Calculated properties

With r2SCAN+rVV10 shifted to the HSE06 gap, we obtain for ordered Mg0.25Cd0.25Zn0.5Te in I-42m a calculated offset of the absorption onset above the band gap of 0.05 eV, a photon energy at which the direct absorption coefficient reaches 10 μm⁻¹ of 3.31 eV, a coefficient of direct absorption for 589 nm light of 0.00 per μm and an ideal solar cell efficiency for a 0.5 μm thick absorber with direct absorption only of 15.9 %.

With r2SCAN shifted to the HSE06 gap, we obtain for Sr2GdRuO6 in C2/m a calculated offset of the absorption onset above the band gap of 0.61 eV, a photon energy at which the direct absorption coefficient reaches 10 μm⁻¹ of 3.08 eV, a coefficient of direct absorption for 589 nm light of 0.00 per μm and an ideal solar cell efficiency for a 0.5 μm thick absorber with direct absorption only of 5.5 %.

Calculations on NaMn2Cr3S8 in R3m with r2SCAN shifted to the HSE06 gap yield a calculated offset of the absorption onset above the band gap of 0.80 eV, a photon energy at which the direct absorption coefficient reaches 10 μm⁻¹ of 1.91 eV, a coefficient of direct absorption for 589 nm light of 16 per μm and an ideal solar cell efficiency for a 0.5 μm thick absorber with direct absorption only of 7.1 %.

With r2SCAN+rVV10 shifted to the HSE06 gap, we obtain for Cs2BaCeSe4 in P2/m a calculated offset of the absorption onset above the band gap of 0.31 eV, a photon energy at which the direct absorption coefficient reaches 10 μm⁻¹ of 2.25 eV, a coefficient of direct absorption for 589 nm light of 5.3 per μm and an ideal solar cell efficiency for a 0.5 μm thick absorber with direct absorption only of 20.4 %.

With r2SCAN+U shifted to the HSE06 gap, we obtain for Na2NiPd2O6 in C2/m a calculated offset of the absorption onset above the band gap of 0.07 eV, a photon energy at which the direct absorption coefficient reaches 10 μm⁻¹ of 3.42 eV, a coefficient of direct absorption for 589 nm light of 0.00 per μm and an ideal solar cell efficiency for a 0.5 μm thick absorber with direct absorption only of 7.2 %.

Calculations on Cs3Sm2TbTe6 in C2/m with r2SCAN+rVV10 shifted to the HSE06 gap (remark: 4f levels left out) yield a calculated offset of the absorption onset above the band gap of 0.83 eV, a photon energy at which the direct absorption coefficient reaches 10 μm⁻¹ of 2.78 eV, a coefficient of direct absorption for 589 nm light of 0.00 per μm and an ideal solar cell efficiency for a 0.5 μm thick absorber with direct absorption only of 5.8 %.

Calculations on Tl3Y2ScS6 in C2/m with r2SCAN+rVV10 shifted to the HSE06 gap yield a calculated offset of the absorption onset above the band gap of 1.17 eV, a photon energy at which the direct absorption coefficient reaches 10 μm⁻¹ of 3.39 eV, a coefficient of direct absorption for 589 nm light of 0.00 per μm and an ideal solar cell efficiency for a 0.5 μm thick absorber with direct absorption only of 3.8 %.

Calculations on TlRuV2O8 in C2/m with r2SCAN shifted to the HSE06 gap yield a calculated offset of the absorption onset above the band gap of 0.04 eV, a photon energy at which the direct absorption coefficient reaches 10 μm⁻¹ of 2.43 eV, a coefficient of direct absorption for 589 nm light of 1.7 per μm and an ideal solar cell efficiency for a 0.5 μm thick absorber with direct absorption only of 21.7 %.